Calculated properties

PBEsol gives AlScN₂ (Cm) a volume of the unit cell of 283.2 Å³ and a number of formula units Z of 6.

HSEsol predicts that Cu₂CsCl₃ (Cmcm) has a volume of the unit cell (24 atoms) of 621.6 Å³.

PBE+U gives RhCo₂O₄ (Cm) a volume of the unit cell (Z = 4) of 305.5 Å³.

PET-OMAD-S (machine-learned potential) gives WSrO₄ (P2/c) a volume of the unit cell of 165.2 Å³ and a number of atoms in the cell of 12.

r²SCAN predicts that AlS (I4/mmm) has a volume of the unit cell (Z = 4) of 138.7 Å³.

r²SCAN predicts that Pb₅Hg₇Ag₂Nb₂S₄ (Pm) has a volume of the unit cell (40 atoms) of 992.4 Å³.

MACE-MPA-0 (machine-learned potential) predicts that Lu₂Cu₂STe₃ (C2) has a volume of the unit cell (16 atoms) of 404.9 Å³.

PBE predicts that Ni₄SmB₄ (P4₂/n) has a volume of the unit cell of 192.4 Å³ and a number of formula units Z of 2.

GFN1-xTB (tight binding) predicts that SnGe₃ (Cm) has a volume of the unit cell of 628.3 Å³, a number of formula units Z of 6 and a volume per atom of 26.18 Å³.

HSE06+D3 gives Ge₇Se₁₂Cl₄ (P4̄) a volume of the unit cell of 604.4 Å³ and a number of formula units Z of 1.

BEEF-vdW predicts that ZnBaF₄ (Cmc2₁) has a volume of the unit cell (Z = 4) of 385.0 Å³ and a volume per atom of 16.04 Å³.

r2SCAN+U gives CrMnOF₂ (P2/m) a volume of the unit cell (Z = 4) of 241.8 Å³.

r²SCAN predicts that AlLiKRbH₆ (R3̄m) has a volume of the unit cell (hexagonal axes) of 770.4 Å³ and a number of atoms in the cell of 60.

AM05 predicts that Li2CdSnBr6 (R3) has a volume of the unit cell (hexagonal axes, 30 atoms) of 832.4 Å³ and a volume per atom of 27.75 Å³.

MACE-MPA-0 (machine-learned potential) gives LuS (P6₃/mmc) a volume of the unit cell (Z = 4) of 161.2 Å³.

SevenNet-l3i5 (machine-learned potential) gives Mo₂NbTa (Fm3̄m) a volume of the unit cell of 272.1 Å³ and a number of atoms in the cell of 16.

HSE06 gives In₄AuRh (P4/mmm) a volume of the unit cell of 133.9 Å³ and a number of atoms in the cell of 6.

r2SCAN+rVV10 predicts that Ac₄La₂O₆Te₃ (Fmmm) has a volume of the unit cell (Z = 4) of 1417 Å³.

optPBE-vdW gives Zr3Cu3SiGe2 (P-62m) a volume of the unit cell of 147.7 Å³ and a number of atoms in the cell of 9.

PBEsol gives ZnCuTi (P6₃/mmc) a volume of the unit cell of 81.98 Å³ and a number of formula units Z of 2.

r²SCAN gives Sr2HfSe4 (I4/mmm) a volume of the unit cell of 412.6 Å³ and a number of atoms in the cell of 14.

r2SCAN+rVV10 predicts that (SF6)(F2) (P-1) has a volume of the unit cell of 466.2 Å³, a number of formula units Z of 4 and a volume per atom of 12.95 Å³.

r²SCAN predicts that Ga₂Cr₃VC₂ (P3m1) has a volume of the unit cell of 91.84 Å³ and a number of atoms in the cell of 8.

LDA gives ZrCeO₂S₂ (R3m) a volume of the unit cell (hexagonal axes, 18 atoms) of 315.5 Å³.

r²SCAN gives CdPuO₆H₂ (P1) a volume of the unit cell of 125.8 Å³ and a number of atoms in the cell of 10.

PBEsol gives Hg3BeSTe3 (R3m) a volume of the unit cell (hexagonal axes, 24 atoms) of 696.8 Å³ and a volume per atom of 29.03 Å³.

HSE06 gives A-type Y₂O₃ (P3̄m1) a volume of the unit cell (Z = 1) of 67.15 Å³ and a volume per atom of 13.43 Å³.

HSE06 gives Pb₃Mg₂S₄Se (R3m) a volume of the unit cell (hexagonal axes) of 906.1 Å³ and a number of formula units Z of 3.

r²SCAN gives davanite (TiK₂Si₆O₁₅) a volume of the unit cell (Z = 1) of 319.0 Å³ and a volume per atom of 13.29 Å³.

r2SCAN+rVV10 gives Mg5SeS4 (I4/mmm) a volume of the unit cell (20 atoms) of 359.8 Å³ and a volume per atom of 17.99 Å³.

r2SCAN+rVV10 predicts that SrAu2S2 (I41/amd) has a volume of the unit cell of 474.4 Å³ and a number of formula units Z of 4.

r2SCAN+rVV10 gives HgGeTe (P3m1) a volume of the unit cell of 81.06 Å³ and a number of formula units Z of 1.